First-principles data

ZrPdZn2 (space group Pmmn) | r²SCAN | absorption of a small sphere in water (400 to 700 nm): 16 μm²/μm³ | absorption of a small sphere in water (700 to 1350 nm): 4.6 μm²/μm³
CaIr4Sn6 (space group I-42m) | r²SCAN | absorption of a small sphere in water (400 to 700 nm): 7.6 μm²/μm³ | absorption of a small sphere in water (700 to 1350 nm): 4.6 μm²/μm³
C3 Nb1 Zr2 (space group Pnma, No. 62) | r²SCAN | absorption of a small sphere in water (400 to 700 nm): 10 μm²/μm³ | absorption of a small sphere in water (700 to 1350 nm): 12 μm²/μm³
Sc3Cu4Ga4 (space group Immm) | r²SCAN | absorption of a small sphere in water (400 to 700 nm): 20 μm²/μm³ | absorption of a small sphere in water (700 to 1350 nm): 6.4 μm²/μm³
Au1 Ta2 Zn1 (space group Cmm2, No. 35) | r²SCAN | absorption of a small sphere in water (400 to 700 nm): 16 μm²/μm³ | absorption of a small sphere in water (700 to 1350 nm): 4.2 μm²/μm³
Ga1 Ir1 Ta1 (space group P-6m2, No. 187) | r²SCAN | absorption of a small sphere in water (400 to 700 nm): 8.2 μm²/μm³ | absorption of a small sphere in water (700 to 1350 nm): 7.2 μm²/μm³
Be8 Ru3 Ti1 (space group P3m1, No. 156) | r²SCAN | absorption of a small sphere in water (400 to 700 nm): 10 μm²/μm³ | absorption of a small sphere in water (700 to 1350 nm): 4.1 μm²/μm³
Bi1 Hf1 Sb1 Zr1 (space group P-6m2, No. 187) | r²SCAN+rVV10 | absorption of a small sphere in water (400 to 700 nm): 13 μm²/μm³ | absorption of a small sphere in water (700 to 1350 nm): 5.5 μm²/μm³
Al2 Mg1 (space group P6_3/mmc, No. 194) | r²SCAN | absorption of a small sphere in water (400 to 700 nm): 5.0 μm²/μm³ | absorption of a small sphere in water (700 to 1350 nm): 1.2 μm²/μm³
Ca1 Ge1 Sn2 (space group P4/mmm, No. 123) | r²SCAN | absorption of a small sphere in water (400 to 700 nm): 8.4 μm²/μm³ | absorption of a small sphere in water (700 to 1350 nm): 1.7 μm²/μm³
Cu2 Ni2 Ti1 (space group Immm, No. 71) | r²SCAN | absorption of a small sphere in water (400 to 700 nm): 11 μm²/μm³ | absorption of a small sphere in water (700 to 1350 nm): 5.1 μm²/μm³
Au11 Ca1 In1 (space group C2/m, No. 12) | r²SCAN | absorption of a small sphere in water (400 to 700 nm): 27 μm²/μm³ | absorption of a small sphere in water (700 to 1350 nm): 3.1 μm²/μm³